Simulation summary

Within r²SCAN, NbHfC2 (space group R-3m, rhombohedral) is found to have an ε′(633 nm) of 2.9 and an imaginary part of the relative permittivity at 633 nm of 6.3.
Within r²SCAN, the (0 0 1) surface plane of Ga4Cu2Sr3 (space group C2/m, monoclinic) (Ga termination above Sr) is found to have a work function Φ of 3.34 eV.
Within r²SCAN, Ga4ZnCu3Sr2 (space group P-4m2, tetragonal) is found to have a Ga 4p electron count per atom (filled states) of 2.7 and an occupied Ga 4p band centre relative to E_F of -2.34 eV.
P-type conduction in SnZnAs2 (space group R3m, rhombohedral) was studied in HSE06 with spin–orbit coupling, where its maximum power factor divided by relaxation time at 300 K equals 5.4 ×10¹⁰ W/(m K² s), its maximum power factor divided by relaxation time at 600 K equals 16 ×10¹⁰ W/(m K² s) and its maximum power factor divided by relaxation time at 900 K equals 30 ×10¹⁰ W/(m K² s).
Within r²SCAN+rVV10, Cu2BaTe2 (space group Pnma, orthorhombic) is found to have a Ba RMS displacement per axis at 298 K of 0.107 Å, a Cu RMS displacement per axis at 298 K of 0.140 Å and a Te RMS displacement per axis at 298 K of 0.102 Å.
AgGeTe2 (space group Pmn21, orthorhombic) was studied in r²SCAN+rVV10, where its interband ε_2 at 3 eV equals 8.6 and its interband ε_2 at 5 eV equals 9.7.
Within LDA, Ga3AlS4Br4 (space group Cm, monoclinic) is found to have a heat of formation of -1.02 eV atom⁻¹.
Within HSE06, Bi-site Sn in Bi3LuO6 (space group R-3, rhombohedral) is found to have an ε(−/+) − E_v of 2.44 eV and an E_c − ε(−/+) of 1.02 eV.
Ru-99 Mossbauer data on RuAgRbBr6 (space group C2, monoclinic) was studied in r²SCAN+rVV10, where its ruthenium isomer shift referenced to metallic ruthenium equals -0.50 mm/s, its nuclear quadrupole coupling constant of ruthenium equals -1.23 mm/s, its V_zz at the Ru nucleus equals -15.9 ×10²¹ V/m² and its Ru quadrupolar asymmetry parameter η_Q equals 0.96.
Cu3CaO4 (space group Pm-3n, cubic) was studied in r²SCAN (remark: without LO-TO splitting), where its highest Γ-point phonon frequency equals 541 cm^-1.
Within HSE06, NiInZrS3 (space group P-1) is found to have a calculated E_g (direct) of 1.00 eV.
Within HSE06, VHfO4 (space group P2/c, monoclinic) is found to have a calculated E_g (direct) of 2.94 eV.
Within HSE06, RhSe3O9 (space group Cc, monoclinic) is found to have a calculated energy band gap of 1.45 eV.
Within rVV10, Sn2TaSe4Te2 (space group C2/m) (+1% biaxial strain in the (001) plane, other dimensions held) (remark: without LO-TO splitting) is found to have a highest Γ-point phonon frequency of 190 cm^-1.
Bi6AuRh (space group R-3, rhombohedral) was studied in r²SCAN+rVV10, where its N(E_F) with SOC equals 0.46 per eV per atom.
Sn2InCu (space group R3m, rhombohedral) was studied in r²SCAN, where its nearest-neighbour Cu–Sn distance equals 2.63 Å and its nearest-neighbour Cu–In distance equals 2.99 Å.